First-principles data

Compound, Space group, Functional, Remark, Result
cubic MgIrAgIn, F-43m, GGA-PBEsol, -, conventional cell volume 268.4 Å³; number of formula units Z 4
MnFe2Pt4Ni5, Pmmm, PET-OMat-S (machine-learned potential), -, cell volume 155.2 Å³; number of formula units Z 1; volume per atom 12.93 Å³
rhombohedral Na3CuFe2O6, R-3m, r2SCAN+U, -, "unit-cell volume (hexagonal axes, Z = 3) 379.1 Å³"
Y8AuGe5, I-4, r²SCAN, -, volume of the conventional unit cell (28 atoms) 693.8 Å³; volume per atom 24.78 Å³
Mg4La2AuAg, Amm2, GGA-PBEsol, -, unit cell volume (16 atoms) 387.0 Å³
A15 V3Ga, Pm-3n, GGA-PBE, -, unit-cell volume 109.5 Å³; number of atoms in the cell 8; volume per atom 13.69 Å³
tetragonal AgMo3, P4/mmm, PET-MAD-S 1.6 (machine-learned potential), doubtful: it relaxed to a cell whose proportions differ from the given one's by over 8%, unit cell volume 64.79 Å³; number of atoms in the cell 4
monoclinic Mg2CdCl6, C2/m, PBE+D3(BJ), -, cell volume V 415.7 Å³; number of atoms in the cell 18
HgIn2Te2Se2, P2, HSE12, -, cell volume V 229.2 Å³; number of atoms in the cell 7
trigonal Ta3NbN4Br4, P3m1, PBE+D3(BJ), -, unit cell volume 205.3 Å³; number of formula units Z 1
KAlTa4Te4, C222, r2SCAN+rVV10, -, cell volume V 2905 Å³; number of atoms in the cell 80
rhombohedral Zr2Pt2GeSn, R3m, GGA-PBEsol, -, volume of the unit cell (hexagonal axes) 364.2 Å³; number of formula units Z 3
Lu4Ir2AgAuC2, I4/mmm, GGA-PBEsol, -, conventional cell volume 352.4 Å³; number of formula units Z 2
orthorhombic HfTaCSn, Pmm2, GGA-PBE, -, unit cell volume 80.54 Å³; number of formula units Z 1; volume per atom 20.14 Å³
tetragonal LiAgTe, P4/nmm, MACE-MPA-0 (machine-learned potential), -, conventional cell volume (Z = 2) 129.0 Å³; volume per atom 21.49 Å³
TiTaRu4Al2, P4/mmm, PET-OMAD-S (machine-learned potential), -, unit cell volume 111.8 Å³; number of atoms in the cell 8; volume per atom 13.98 Å³
AuGaO3, Cc, GGA-PBEsol, -, volume of the unit cell 236.5 Å³; number of formula units Z 4; volume per atom 11.82 Å³
Tm2SeS2, P1, r²SCAN, -, unit cell volume (10 atoms) 260.6 Å³
LiLaNI, R3m, AM05, -, "volume of the unit cell (hexagonal axes, 12 atoms) 287.3 Å³"
tetragonal Ca2HgP2, I4/mmm, SOGGA, -, unit cell volume 260.2 Å³; number of atoms in the cell 10; volume per atom 26.02 Å³
CsLi3TaNb3S12, R-3, HSE, -, "conventional cell volume (hexagonal axes, 60 atoms) 1182 Å³; volume per atom 19.69 Å³"
trigonal Ti3WAl2C2, P3m1, GGA-PBEsol, -, unit-cell volume 106.8 Å³; number of formula units Z 1
orthorhombic Rb2Np2O7, Imma, r2SCAN+U, -, unit cell volume 763.0 Å³; number of atoms in the cell 44
hexagonal Ni3Sb, P63/mmc, r2SCAN+SOC, -, cell volume V (8 atoms) 100.5 Å³; volume per atom 12.56 Å³